Computed values

[GGA-PBEsol] Ba1 Cu1 P1 Se4 (I4̄, no. 82): average electron effective mass = 1.25 m₀
[HSE06+D3(BJ)] C₁₀H₁₂N₂ (P2₁/c, no. 14), pressure: 2 GPa: average electron effective mass = 1.13 m₀
[r2SCAN+rVV10] Cu1 Na3 Se4 Sn1 (P2₁/c, no. 14): average electron effective mass = 0.27 m₀
[DFT-LDA] Sb1 Sc1 Se2 Te1 (Cm, no. 8): average electron effective mass = 0.61 m₀